* ScCeSe3 [Cmcm]: DFT (r2SCAN) cell volume V 498.8 Å³, number of formula units Z 4
* eta-Hf3N2 [R-3m]: MACE-MPA-0 (machine-learned potential) cell volume V (hexagonal axes) 208.5 Å³, number of formula units Z 3
* Ru2YLaSi2 [P4mm]: PET-OMat-S (machine-learned potential) cell volume V (6 atoms) 123.6 Å³
* Nb2AsP [Pc]: DFT (PBE) cell volume V 134.9 Å³, number of atoms in the cell 8
* Co2Zn2B [C2/m]: DFT (LDA) cell volume V 204.0 Å³, number of formula units Z 4
* Ni4CaSrAs4 [C2/m]: DFT (PBEsol) cell volume V 331.7 Å³, number of atoms in the cell 20
* fluorite ThO2: DFT (PBEsol) cell volume V (Z = 4) 171.6 Å³, volume per atom 14.30 Å³
* Rh15Sm2 [R-3m]: DFT (PBE) cell volume V (hexagonal axes, Z = 3) 819.6 Å³
* Mn3O4 [I-42m]: r2SCAN+U cell volume V (14 atoms) 186.3 Å³
* In2ZnSe4 [P-42m]: PET-OMAD-S (machine-learned potential) cell volume V 186.0 Å³, number of atoms in the cell 7
* Cd3Au7 [C2/m]: N12 cell volume V 360.8 Å³, number of formula units Z 2
* InCa2 [P-62m]: r2SCAN+SOC cell volume V (9 atoms) 296.7 Å³, volume per atom 32.96 Å³
* C14H14Cl2N4O4 [P21/c]: r2SCAN+rVV10 cell volume V 757.7 Å³, number of formula units Z 2
* BeHPO4·H2O [Cc]: DFT (r2SCAN) cell volume V 374.4 Å³, number of formula units Z 4
* Ga4AlNAs4 [R3m]: DFT (r2SCAN) cell volume V (hexagonal axes, 30 atoms) 610.7 Å³, volume per atom 20.36 Å³
* Ga2Al3As5 [Cm]: GFN1-xTB (tight binding) cell volume V 451.9 Å³, number of formula units Z 2